First-principles data

According to HSE, Na2TlMnO4 [P2/m] has a sizes of the largest moments within atomic spheres (Mn) of 3.38 μB.
At the HSE level, C10H6Cl6CuN2 [C2/c] shows a sizes of the largest moments within atomic spheres (Cu) of 0.67 μB.
At the HSE level, CoOCl2 [No. 71] shows a sizes of the largest moments within atomic spheres (Co) of 2.32 μB, a sizes of the largest moments within atomic spheres (O) of 0.57 μB and a sizes of the largest moments within atomic spheres (Cl) of 0.21 μB.
According to HSE, LiCr2AsO6 [No. 146] has a sizes of the largest moments within atomic spheres (Cr) of 2.51 μB.